TlInS (P2_1/m) / r2SCAN+rVV10 / interband ε_2 at 0.5 eV: 3.6 / interband ε_2 at 0.75 eV: 8.8 / interband ε_2 at 1 eV: 10 / interband ε_2 at 1.25 eV: 12 / interband ε_2 at 1.5 eV: 15 / interband ε_2 at 2 eV: 19
a-Hf16.7Al16La1.8Si1.8O63.7 / r2SCAN+rVV10 (remark: a learned potential made the glass) / specific heat capacity in the harmonic approximation at 500 K: 0.456 J/(g K) / specific heat capacity in the harmonic approximation at 600 K: 0.475 J/(g K)
CsNpWO6 (Imma) / r2SCAN+U / shortest W–O distance: 1.91 Å / shortest Np–O distance: 2.10 Å / shortest Cs–O distance: 3.38 Å
InAl3PAs3 (Pmm2) / GW (G0W0@HSE06) / computed E_gap: 2.15 eV
Fd-3m LiZn(100) on Ibam SiSe2(010) / r2SCAN+rVV10 / shortest nearest-neighbor distance across the interface: 2.57 Å / interface dipole: -0.474 eV
Y4AgGa3 (P4/mmm) / r²SCAN / bulk elastic modulus: 71 GPa
CuGaSnSe4 (I-4) / HSE / ε_∞: 7.88 / RI: 2.81 / optical birefringence: 0.045 / sub-gap reflectivity R: 0.225 / electronic polarizability volume: 28.6 Å³ per formula unit
CaLa2ZrAs4 (P2/m) / r2SCAN+rVV10 / unscreened free-carrier plasma energy ħω_p: 1.64 eV / smallest principal Drude plasma energy ħω_p: 1.50 eV / lowest volume plasmon energy E_p: 10.87 eV / solar absorptance of an opaque sample: 61 % / luminous transmittance of a 10 nm thick film: 39 % / hyperbolic bandwidth: 0.00 eV
ScNi2B (P6_222) / r²SCAN / real part of the dielectric constant at a wavelength of 633 nm: 1.4 / imaginary relative permittivity (2nk) at 633 nm: 21
BaMg6Sn4 (P-6m2) / r²SCAN / interband ε_2 at 3 eV: 22 / interband ε_2 at 5 eV: 3.6
Y4AuGa12 (Im-3m) / r²SCAN / volume-normalised absorption cross-section of a small spherical particle in water over 400–700 nm: 11 μm²/μm³ / volume-normalised absorption cross-section of a small spherical particle in water over 700–1350 nm: 3.3 μm²/μm³
Mg2HgZnS4 (I-42m) / r2SCAN+rVV10 / average volume per atom: 22.3 Å3/atom